Computed values

| Crystal | Symmetry | Functional | Result |
|---|---|---|---|
| BiAgSr | P6<sub>3</sub>/mmc, no. 194 | DFT-PBE | volume of the unit cell (Z = 2) 185.8 Å³; volume per atom 30.97 Å³ |
| SnRu<sub>2</sub>U<sub>2</sub> | P4/mbm, no. 127 | DFT-r2SCAN | volume of the unit cell (10 atoms) 202.0 Å³ |
| CuPb<sub>3</sub>SbSe<sub>5</sub> | P3m1, no. 156 | DFT-HSE06 | cell volume (Z = 1) 270.3 Å³; volume per atom 27.03 Å³ |
| YKS<sub>2</sub> | R-3m, no. 166 | MACE-MPA-0 (machine-learned potential) | cell volume V (hexagonal axes, 12 atoms) 315.7 Å³ |
| Ga<sub>2</sub>Ni<sub>4</sub>TiSc | Amm2, no. 38 | DFT-PBEsol | unit cell volume 215.1 Å³; number of formula units Z 2 |
| zirconium dioxide | C2/m, no. 12 | rigid-ion Morse (force field) | unit cell volume 361.5 Å³; number of formula units Z 8 |
| Mg3Si(BO3)2(CO3)2 | R-3 | r2SCAN+rVV10 | cell volume V (hexagonal axes) 517.8 Å³; number of atoms in the cell 60 |
| Hg<sub>2</sub>CdMgTe<sub>4</sub> | Cm, no. 8 | DFT (LDA) | cell volume (16 atoms) 537.9 Å³ |
| ScAuSi | F-43m | PET-OMAD-S (machine-learned potential) | conventional cell volume (Z = 4) 229.3 Å³ |
| Al<sub>3</sub>Ga<sub>2</sub>InSb<sub>6</sub> | P31m, no. 157 | DFT-PBE | volume of the conventional unit cell (Z = 1) 373.0 Å³; volume per atom 31.08 Å³ |
| ZnSb<sub>2</sub>F<sub>8</sub> | C2/m, no. 12 | DFT-r2SCAN | unit cell volume (Z = 2) 320.5 Å³ |
| Ga<sub>6</sub>ZnSiN<sub>8</sub> | Pm, no. 6 | DFT-PBEsol | cell volume 177.7 Å³; number of formula units Z 1 |
| NbSnSr<sub>2</sub>O<sub>6</sub> | P4/mmm, no. 123 | PET-MAD-S 1.6 (machine-learned potential) | cell volume V (10 atoms) 133.7 Å³ |
| Ga<sub>2</sub>Au<sub>2</sub>ZrHf | P-6m2, no. 187 | DFT-r2SCAN | conventional cell volume 109.7 Å³; number of atoms in the cell 6 |
| C<sub>12</sub>H<sub>12</sub>N<sub>2</sub>Te<sub>2</sub> | P-1, no. 2 | HSE06+D3 | unit-cell volume (28 atoms) 328.8 Å³; volume per atom 11.74 Å³ |
| ordered Ga<sub>0.2</sub>Al<sub>0.8</sub>N | Imm2, no. 44 | PET-MAD-S 1.6 (machine-learned potential) | unit cell volume (20 atoms) 212.6 Å³; volume per atom 10.63 Å³ |
| FeCeSi | P4/nmm, no. 129 | CHGNet 0.3.0 (machine-learned potential) | cell volume (6 atoms) 108.0 Å³ |
| TaTiMo3 | I4mm | AM05 | unit-cell volume 156.5 Å³; number of atoms in the cell 10 |
| AlScN<sub>2</sub> | P3m1, no. 156 | DFT (LDA) | cell volume 47.52 Å³; number of formula units Z 1 |
| Mo<sub>2</sub>HfC<sub>3</sub> | P-3m1, no. 164 | DFT-r2SCAN | unit-cell volume (6 atoms) 65.78 Å³; volume per atom 10.96 Å³ |
| Al<sub>8</sub>NP<sub>7</sub> | P-4m2, no. 115 | MS1 | cell volume 304.6 Å³; number of formula units Z 1 |
| Mo<sub>2</sub>Se<sub>3</sub>Te | P-3m1, no. 164 | r2SCAN+D3(BJ) | volume of the conventional unit cell 259.4 Å³; number of formula units Z 2; volume per atom 21.61 Å³ |
| MgHgSe<sub>2</sub> | P3m1, no. 156 | DFT-r2SCAN | conventional cell volume 111.7 Å³; number of formula units Z 1 |
| InSc<sub>2</sub>Y<sub>3</sub>N<sub>6</sub> | P4/mmm, no. 123 | DFT-PBEsol | unit cell volume (Z = 1) 156.9 Å³ |